Compound	Symmetry	Method	Result
K2TeBr4	I4/mmm, no. 139	r2SCAN+rVV10	cell volume (14 atoms) 481.9 Å³
Cs4TlAs3	Pmm2	GGA-PBEsol	volume of the unit cell 320.0 Å³; number of formula units Z 1; volume per atom 40.00 Å³
PbSnSi2O8	Pm, no. 6	MACE-MPA-0 (machine-learned potential)	conventional cell volume (Z = 1) 128.7 Å³
SrLiP	P63/mmc, no. 194	GGA-PBE	unit cell volume 133.8 Å³; number of formula units Z 2
CuNa3I4	P-43m, no. 215	PBE+D3	volume of the conventional unit cell (Z = 1) 309.0 Å³
TiHfN2O	I4mm, no. 107	SCAN+rVV10	cell volume (10 atoms) 154.6 Å³
CdMg3O4	Pm-3m, no. 221	r²SCAN	unit cell volume 84.24 Å³; number of formula units Z 1; volume per atom 10.53 Å³
Ga3InTe3S	P3m1, no. 156	r2SCAN+D3(BJ)	volume of the conventional unit cell 235.7 Å³; number of formula units Z 1
Ti3Ni2Ga	P4/mmm	vdW-DF-cx	conventional cell volume 83.26 Å³; number of atoms in the cell 6
RhW	Pmma, no. 51	PET-OMat-S (machine-learned potential)	unit cell volume (4 atoms) 59.72 Å³
InCuMn2	F-43m, no. 216	GGA-PBEsol	volume of the unit cell (16 atoms) 227.3 Å³
V2Hf3CN4	P3m1, no. 156	PET-OMat-S (machine-learned potential)	unit cell volume 107.5 Å³; number of formula units Z 1
Al6NP4As	P3m1, no. 156	rSCAN	unit cell volume 229.1 Å³; number of atoms in the cell 12
LuB3O6	R3	GGA-PBE	conventional cell volume (hexagonal axes) 245.4 Å³; number of formula units Z 3; volume per atom 8.180 Å³
ordered CGe0.6Si0.4	Cm, no. 8	PET-MAD-S 1.6 (machine-learned potential)	cell volume V 228.2 Å³; number of atoms in the cell 20
ZnS (zinc sulfide)	P42/mnm, no. 136	PET-OMAD-S (machine-learned potential)	conventional cell volume 161.7 Å³; number of formula units Z 4
GaInB2N4	Amm2, no. 38	PET-OMat-S+D3(BJ) (machine-learned potential)	volume of the conventional unit cell 148.5 Å³; number of formula units Z 2
Lu2Si3N4O3	P-421m, no. 113	MACE-MPA-0 (machine-learned potential)	volume of the unit cell (Z = 2) 278.0 Å³
C6H8N2O2Se	P21/c, no. 14	rVV10	conventional cell volume 751.2 Å³; number of formula units Z 4; volume per atom 9.884 Å³
Zn2Au2Ba3As4	P-3m1, no. 164	revPBE0	cell volume V 294.5 Å³; number of atoms in the cell 11
ordered Mg0.25Cd0.25Zn0.5O	R3m, no. 160	SevenNet-0 (machine-learned potential)	conventional cell volume (hexagonal axes, 24 atoms) 322.8 Å³; volume per atom 13.45 Å³
ZnPtY2	P4/mmm, no. 123	r²SCAN	unit cell volume 87.53 Å³; number of formula units Z 1
Sc4Ag3NaS8	P-3m1, no. 164	r2SCAN+rVV10	unit cell volume 307.0 Å³; number of atoms in the cell 16
TiNiK2S4	C2/c, no. 15	r2SCAN+rVV10	cell volume V 810.9 Å³; number of formula units Z 4; volume per atom 25.34 Å³
CuFeSe2	P-42m	LDA	conventional cell volume (8 atoms) 148.9 Å³; volume per atom 18.61 Å³
RuSb	Pnma, no. 62	r²SCAN	unit-cell volume (8 atoms) 148.0 Å³
NbLaS4	P-1, no. 2	r2SCAN+rVV10	unit-cell volume (60 atoms) 1291 Å³
MoWP2As2	Cm, no. 8	r²SCAN	unit cell volume 190.3 Å³; number of formula units Z 2
V2TiScP2	I4mm, no. 107	r²SCAN	unit cell volume (Z = 2) 173.2 Å³
CuTi2	Fmmm, no. 69	r²SCAN	cell volume V 183.0 Å³; number of atoms in the cell 12
Co6MgGe6	P6/mmm, no. 191	r²SCAN	unit cell volume (Z = 1) 166.1 Å³
AuLa2O4	I4/mmm, no. 139	SevenNet-l3i5 (machine-learned potential)	cell volume V 220.1 Å³; number of formula units Z 2